DFT results

r2SCAN+rVV10 shifted to the HSE06 gap run on monoclinic Zn2(O2)F4 in Cm finished: n(0) = 1.48, high-frequency dielectric constant = 2.18, n(589 nm) = 1.49, long-wavelength birefringence = 0.068, birefringence value (Δn) at λ = 589 nm = 0.070, Abbe value = 65
r²SCAN run on orthorhombic V6Cr5Co in Immm finished: NN V–Cr separation = 2.52 Å, NN V–Co separation = 2.53 Å